Calculated properties

BaAgAuS2 in Cmme / r2SCAN / bulk modulus: 57 GPa
SrCaGa4 in Imm2 / r2SCAN / bulk modulus: 51 GPa
CsCuHg2Si2Te6 in P-1 / r2SCAN+rVV10 / bulk modulus: 15 GPa
FeIrO4 in I41md / r2SCAN / bulk modulus: 223 GPa
SrLaCuS3 in Pnma / r2SCAN / bulk modulus: 68 GPa
Sc31TiAg32 in Im-3m / r2SCAN / bulk modulus: 89 GPa
Fe3Ir13 in Amm2 / r2SCAN / bulk modulus: 320 GPa
ZnSn2Sb2 in I41/amd / r2SCAN+rVV10 / bulk modulus: 49 GPa
Fe6BC in Pmc21 / r2SCAN / bulk modulus: 209 GPa
EuRh3C in Pm-3m / r2SCAN / bulk modulus: 192 GPa
BClBrI in P21/m / rVV10 / bulk modulus: 9 GPa
Sc4Pd3Sn in R-3m / r2SCAN / bulk modulus: 108 GPa
Zr3Bi2Sn in Cmcm / PET-OMAD-S (machine-learned potential) / bulk modulus: 89 GPa
Y3AlN in Cmcm / PET-MAD-S 1.6 (machine-learned potential) / bulk modulus: 69 GPa
MoCrRh2 in I4/mmm / r2SCAN / bulk modulus: 228 GPa
Ru2VO6 in P-421m / PBEsol / bulk modulus: 277 GPa